First-principles data

compound, symmetry, case, functional, remark, result
Y6Mg5Sn, Cmmm, -, r2SCAN meta-GGA, -, number of 4d electrons per yttrium atom in filled states 2.4; centroid of the occupied Y 4d PDOS (EF = 0) -1.21 eV; number of 5s electrons per tin atom in filled states 1.4; centroid of the occupied Sn 5s PDOS (EF = 0) -7.65 eV; number of 5p electrons per tin atom in filled states 3.4; centroid of the occupied Sn 5p PDOS (EF = 0) -2.31 eV
KU2(PO4)3, "R-3c, no. 167", -, r2SCAN+U, -, nearest-neighbour P–O distance 1.54 Å; nearest-neighbour U–O distance 2.24 Å; nearest-neighbour K–O distance 2.87 Å
BaZn3P3, "Pm-3n, no. 223", -, r2SCAN meta-GGA, -, formation enthalpy -0.63 eV atom⁻¹
ScNiGa, "Pnma, no. 62", -, r2SCAN meta-GGA, -, formation enthalpy -0.68 eV atom⁻¹
Ba2Ca3Sb3, "P63/mcm, no. 193", -, r2SCAN+rVV10, -, formation enthalpy -1.15 eV atom⁻¹
MoIr3, P63/mmc, -, r2SCAN meta-GGA, -, average Bader charge of Mo 1.21 e; average Bader charge of Ir -0.40 e
LiLa2Rh4P3, P-4m2, -, r2SCAN meta-GGA, -, worst-axis ρ0λ 64.9 ×10⁻¹⁶ Ω m²
Li2CdTe2, "P21/m, no. 11", at 0.5 GPa, r2SCAN meta-GGA, -, effective mass of electrons 0.33 m_0
K2Co(C2O4)2·6H2O, "P21/c, no. 14", -, r2SCAN+U+rVV10, -, average Bader charge of K 0.89 e; average Bader charge of Co 1.46 e; average Bader charge of H 0.62 e; average Bader charge of C 1.75 e; average Bader charge of O -1.27 e
Cu3Al2, R-3m, -, r2SCAN meta-GGA, -, volume per atom 12.6 Å³/atom
YGaTe3, "Ama2, no. 40", conduction electrons, HSE06+SOC, -, "S (900 K, doping 1e+18 cm⁻³) -500 uV/K; S (900 K, doping 1e+19 cm⁻³) -341 uV/K; S (900 K, doping 1e+20 cm⁻³) -182 uV/K; S (900 K, doping 1e+21 cm⁻³) -77 uV/K"
MgMn3Se4, "Pmn21, no. 31", -, r2SCAN+rVV10, -, average second-order on-site IFC of Mg atoms 96 N/m; average second-order on-site IFC of Mn atoms 103 N/m; average second-order on-site IFC of Se atoms 117 N/m
L21 HfCo2Ga, -, -, DFT (PBEsol), -, DOS near EF (about ±0.2 eV) 0.435 states/eV per atom; Fermi-surface average of vF 3.321 10⁵ m/s; spin polarization ratio near the Fermi energy 60.62 %; largest on-site spin moment 0.567 μ_B
BaPd2Ge, "R-3m, no. 166", -, r2SCAN meta-GGA, -, DOS(EF) 0.57 per eV per atom
Sc2Hf6Zr, "C2/m, no. 12", -, r2SCAN meta-GGA, -, Sc-site Vzz -2.58 ×10²¹ V/m²; ηQ(Sc) 0.60; modulus of the scandium nuclear quadrupole coupling e²Qq/h 13.7 MHz; position of the highest-frequency peak in the scandium NQR spectrum 2.82 MHz; Zr-site Vzz 7.33 ×10²¹ V/m²; ηQ(Zr) 0.63
Pd12AuSn3, "P4/mmm, no. 123", -, DFT (PBEsol), doubtful: two programs disagree under PBEsol, refractive index at a wavelength of 193 nm 1.429
Sc4Ni2Rh, "R-3m, no. 166", -, r2SCAN meta-GGA, -, DOS(EF) 0.49 per eV per atom
aluminum orthovanadate (AlVO4), "C2/m, no. 12", vacant vanadium site, HSE06 hybrid DFT, -, (0/-1) acceptor level above the valence band 1.81 eV; (0/-1) acceptor level below the conduction band 2.07 eV; (-1/-2) double acceptor level above the valence band 2.97 eV; (-1/-2) double acceptor level below the conduction band 0.90 eV
h-BN, P63/mmc, Be on B's site next to Mg on B's site, PBE0, Be_B–Mg_B(0) has rearranged away from the named sites, "complex binding energy (Be_B′ + Mg_B• ⇌ (Be_B-Mg_B)×, > 0 is attractive) 1.42 eV"
TiTaMnCo, "F-43m, no. 216", -, r2SCAN meta-GGA, -, unscreened Drude ħω_p 3.87 eV; lowest volume plasmon energy Ep 10.43 eV; αs (opaque sample) 45 %; fraction of daylight transmitted by a 10-nm-thick film 15 %; mean interband ε″ (800–2500 nm) 23
RbTmO2, R-3m, Tm vacancy, r2SCAN with HSE06 band edges, -, number of unpaired non-4f electrons (q = +1) 0.00; number of unpaired non-4f electrons (q = -2) 1; number of unpaired non-4f electrons (q = -3) 0.00
TiPd, "P4/mmm, no. 123", -, r2SCAN meta-GGA, -, magnetic ordering temperature in the mean-field approximation 299 K
In6Ge2IrO8, "Fm-3m, no. 225", -, r2SCAN meta-GGA, -, spontaneous magnetization 0.029 T; spin polarisation at the Fermi level 56 %
Ca3TbTi4O12, "Pm, no. 6", -, r2SCAN+U, 4f levels left out, "M_tot (excl. 4f) 1 μB per formula unit; non-4f contribution to the magnetisation 0.052 T; spin polarization P at EF (%, excl. 4f moments) 99"
Zn2InAs2, "P-3m1, no. 164", -, r2SCAN meta-GGA, -, wavelength of the reflectance dip 450 nm; reflectance at the dip 49 %
InGa5P3Sb3, "P3m1, no. 156", -, GAM, "doubtful: differences from other cells or methods may come from unequal k-meshes, smearings or other settings", lowest zone-center optical phonon frequency (negative if imaginary) 28.93 1/cm
CaMg2NpO6, R3, -, r2SCAN+U, -, nearest-neighbour Mg–O distance 2.04 Å; nearest-neighbour Np–O distance 2.06 Å; nearest-neighbour Ca–O distance 2.27 Å
Ta3Mo2, "I4/mmm, no. 139", -, r2SCAN meta-GGA, -, bulk elastic modulus 230 GPa
ZrRh4Zn2Si, P4/mmm, -, r2SCAN meta-GGA, -, formation enthalpy -0.81 eV atom⁻¹
Ag2ZnGeTe4, "I-4, no. 82", at 300 K, r2SCAN+rVV10, -, a-axis lattice thermal conductivity 1.2 W/m-K; lattice thermal conductivity κl in the b direction 1.2 W/m-K; LTC along the c-axis 1.2 W/m-K
Hf2RhPt, "Cmcm, no. 63", -, r2SCAN meta-GGA, -, "plasma frequency ωp 4.06 eV; rms electron group velocity at EF 5.27 ×10⁵ m/s; figure of merit ρ0λ 16.4 ×10⁻¹⁶ Ω m²; smallest principal plasma frequency 1.80 eV; ωp,max 5.95 eV; resistivity–mean free path product along the best axis 7.56 ×10⁻¹⁶ Ω m²"
CaLaSi2Te6, "R3, no. 146", -, r2SCAN+rVV10, -, density 4.90 g/cc; formation energy ΔEcp relative to the most competing phases 143 meV per atom; cohesive energy 3.89 eV atom⁻¹; electronic DOS g(EF) 0.55 per eV per atom